r²SCAN gives Hf3Pd4In (space group P4/mmm) a distance to the convex hull of 103 meV atom⁻¹, a cohesive energy of the solid of 5.37 eV/atom, a DOS at the Fermi level of 0.70 per eV per atom, an unrenormalised electronic heat capacity coefficient of 13.28 mJ/(mol K²), a volumetric mass density of 12.39 g/cm³ and a formation energy per atom including spin-orbit coupling of -0.637 eV/atom.
r²SCAN predicts that SrAg7Al5 (space group Imm2) has a distance to the convex hull of 5 meV atom⁻¹, a cohesive energy of the solid of 3.23 eV/atom, a DOS at the Fermi level of 0.28 per eV per atom, an unrenormalised electronic heat capacity coefficient of 8.6 mJ/(mol K²) and a volumetric mass density of 6.91 g/cm³.
r²SCAN gives Pd4Ag2Au5 (space group P-1) a distance to the convex hull of 3 meV atom⁻¹, a cohesive energy of the solid of 3.69 eV/atom, a DOS at the Fermi level of 0.28 per eV per atom, an unrenormalised electronic heat capacity coefficient of 7.3 mJ/(mol K²), a volumetric mass density of 14.93 g/cm³ and a formation energy per atom including spin-orbit coupling of -0.124 eV/atom.
r²SCAN gives BaIrZn3 (space group Imma) a distance to the convex hull of 0.0 meV atom⁻¹, a cohesive energy of the solid of 3.12 eV/atom, a DOS at the Fermi level of 0.37 per eV per atom, an unrenormalised electronic heat capacity coefficient of 4.35 mJ/(mol K²), a volumetric mass density of 7.76 g/cm³ and a formation energy per atom including spin-orbit coupling of -0.401 eV/atom.
r²SCAN gives ScZrTi (space group Cmcm) a distance to the convex hull of 78 meV atom⁻¹, a cohesive energy of the solid of 4.73 eV/atom, a DOS at the Fermi level of 1.03 per eV per atom, an unrenormalised electronic heat capacity coefficient of 7.29 mJ/(mol K²) and a volumetric mass density of 4.65 g/cm³.
r²SCAN gives Nb4AuInC2 (space group P-6m2) a distance to the convex hull of 4 meV atom⁻¹, a cohesive energy of the solid of 6.36 eV/atom, a DOS at the Fermi level of 0.38 per eV per atom, an unrenormalised electronic heat capacity coefficient of 7.12 mJ/(mol K²), a volumetric mass density of 9.55 g/cm³ and a formation energy per atom including spin-orbit coupling of -0.518 eV/atom.
r²SCAN gives Li2RhH4 (space group I4/mmm) a distance to the convex hull of 0.0 meV atom⁻¹, a cohesive energy of the solid of 3.02 eV/atom, a DOS at the Fermi level of 0.06 per eV per atom, an unrenormalised electronic heat capacity coefficient of 0.98 mJ/(mol K²) and a volumetric mass density of 3.43 g/cm³.
r²SCAN+U+rVV10 gives TlAg2MnCl6 (space group P1) a distance to the convex hull of 57 meV atom⁻¹, a DOS at the Fermi level of 0.19 per eV per atom, an unrenormalised electronic heat capacity coefficient of 4.4 mJ/(mol K²), a volumetric mass density of 4.65 g/cm³ and a formation energy per atom including spin-orbit coupling of -0.960 eV/atom.
r²SCAN gives Ba8PtAgAu2 (space group P2/m) a distance to the convex hull of 16 meV atom⁻¹, a cohesive energy of the solid of 3.14 eV/atom, a DOS at the Fermi level of 0.78 per eV per atom, an unrenormalised electronic heat capacity coefficient of 22.1 mJ/(mol K²), a volumetric mass density of 5.13 g/cm³ and a formation energy per atom including spin-orbit coupling of -0.489 eV/atom.
r²SCAN predicts that Fe3Ni (space group P4/mmm) has a distance to the convex hull of 27 meV atom⁻¹, a cohesive energy of the solid of 4.70 eV/atom, a DOS at the Fermi level of 0.78 per eV per atom, an unrenormalised electronic heat capacity coefficient of 7.32 mJ/(mol K²) and a volumetric mass density of 8.10 g/cm³.
r²SCAN gives NbRuSi (space group Pnma) a distance to the convex hull of 0.0 meV atom⁻¹, a cohesive energy of the solid of 6.53 eV/atom, a DOS at the Fermi level of 0.69 per eV per atom, an unrenormalised electronic heat capacity coefficient of 4.86 mJ/(mol K²) and a volumetric mass density of 8.34 g/cm³.
r²SCAN gives BaGa2Si2 (space group Cmcm) a distance to the convex hull of 10 meV atom⁻¹, a cohesive energy of the solid of 3.79 eV/atom, a DOS at the Fermi level of 0.14 per eV per atom, an unrenormalised electronic heat capacity coefficient of 1.70 mJ/(mol K²) and a volumetric mass density of 4.82 g/cm³.
r²SCAN gives Hf4Fe7Ge6 (space group Im-3m) a distance to the convex hull of 71 meV atom⁻¹, a cohesive energy of the solid of 5.13 eV/atom, a DOS at the Fermi level of 0.45 per eV per atom, an unrenormalised electronic heat capacity coefficient of 18.2 mJ/(mol K²), a volumetric mass density of 10.27 g/cm³ and a formation energy per atom including spin-orbit coupling of -0.341 eV/atom.
r²SCAN predicts that Rh7Bi (space group Fm-3m) has a distance to the convex hull of 91 meV atom⁻¹, a cohesive energy of the solid of 5.00 eV/atom, a DOS at the Fermi level of 1.06 per eV per atom, an unrenormalised electronic heat capacity coefficient of 20.08 mJ/(mol K²), a volumetric mass density of 13.01 g/cm³ and a formation energy per atom including spin-orbit coupling of 0.075 eV/atom.
r²SCAN gives Zr2Nb2Ru (space group I4/mmm) a distance to the convex hull of 29 meV atom⁻¹, a cohesive energy of the solid of 6.37 eV/atom, a DOS at the Fermi level of 0.93 per eV per atom, an unrenormalised electronic heat capacity coefficient of 11.00 mJ/(mol K²) and a volumetric mass density of 8.38 g/cm³.
r²SCAN predicts that RbCu4F8 (space group C2/m) has a distance to the convex hull of 86 meV atom⁻¹, a cohesive energy of the solid of 3.68 eV/atom, a DOS at the Fermi level of 0.97 per eV per atom, an unrenormalised electronic heat capacity coefficient of 29.8 mJ/(mol K²) and a volumetric mass density of 3.59 g/cm³.
r²SCAN gives LaCu10Ag (space group Pmmm) a distance to the convex hull of 75 meV atom⁻¹, a cohesive energy of the solid of 3.83 eV/atom, a DOS at the Fermi level of 0.30 per eV per atom, an unrenormalised electronic heat capacity coefficient of 8.4 mJ/(mol K²) and a volumetric mass density of 8.47 g/cm³.
r²SCAN gives Ca2MgRuO6 (space group P21/c) a distance to the convex hull of 0.0 meV atom⁻¹, a cohesive energy of the solid of 5.30 eV/atom, a DOS at the Fermi level of 0.41 per eV per atom, an unrenormalised electronic heat capacity coefficient of 9.7 mJ/(mol K²) and a volumetric mass density of 4.42 g/cm³.
r²SCAN gives Hf2S3 (space group R-3) a distance to the convex hull of 43 meV atom⁻¹, a cohesive energy of the solid of 6.04 eV/atom, a DOS at the Fermi level of 0.34 per eV per atom, an unrenormalised electronic heat capacity coefficient of 3.95 mJ/(mol K²), a volumetric mass density of 7.42 g/cm³ and a formation energy per atom including spin-orbit coupling of -1.718 eV/atom.
r²SCAN+rVV10 gives Cs2Li2VTe4 (space group C222) a distance to the convex hull of 8 meV atom⁻¹, a cohesive energy of the solid of 3.22 eV/atom, a DOS at the Fermi level of 0.17 per eV per atom, an unrenormalised electronic heat capacity coefficient of 3.60 mJ/(mol K²), a volumetric mass density of 4.39 g/cm³ and a formation energy per atom including spin-orbit coupling of -1.017 eV/atom.
r²SCAN predicts that V2Co2Ir (space group P4/mbm) has a distance to the convex hull of 162 meV atom⁻¹, a cohesive energy of the solid of 5.37 eV/atom, a DOS at the Fermi level of 0.76 per eV per atom, an unrenormalised electronic heat capacity coefficient of 9.00 mJ/(mol K²), a volumetric mass density of 11.32 g/cm³ and a formation energy per atom including spin-orbit coupling of -0.188 eV/atom.
r²SCAN gives Zr2Ru5GeB2 (space group P4/mbm) a distance to the convex hull of 0.0 meV atom⁻¹, a cohesive energy of the solid of 6.61 eV/atom, a DOS at the Fermi level of 0.34 per eV per atom, an unrenormalised electronic heat capacity coefficient of 8.1 mJ/(mol K²) and a volumetric mass density of 9.77 g/cm³.
r²SCAN+U+rVV10 predicts that Cs2YMn3Cl12 (space group R-3m) has a distance to the convex hull of 70 meV atom⁻¹, a DOS at the Fermi level of 0.04 per eV per atom, an unrenormalised electronic heat capacity coefficient of 1.6 mJ/(mol K²) and a volumetric mass density of 2.85 g/cm³.
r²SCAN gives Sr2Au3Al6 (space group P-62m) a distance to the convex hull of 32 meV atom⁻¹, a cohesive energy of the solid of 3.78 eV/atom, a DOS at the Fermi level of 0.34 per eV per atom, an unrenormalised electronic heat capacity coefficient of 8.9 mJ/(mol K²), a volumetric mass density of 6.56 g/cm³ and a formation energy per atom including spin-orbit coupling of -0.582 eV/atom.